| Crystal | Symmetry | Theory | Result |
|---|---|---|---|
| Mo₅Ta₆Ti | No. 65 | r2SCAN meta-GGA | magnitude of the Ti spin magnetic moment with spin-orbit coupling 0.41 μ_B; net spin magnetic moment including spin–orbit interaction 0.72 μB per formula unit |
| Ta3Cr2Ru | P4/mmm | r2SCAN meta-GGA | magnitude of the Ta spin magnetic moment with spin-orbit coupling 0.14 μ_B; magnitude of the Cr spin magnetic moment with spin-orbit coupling 0.67 μ_B; net spin magnetic moment including spin–orbit interaction 0.78 μB per formula unit |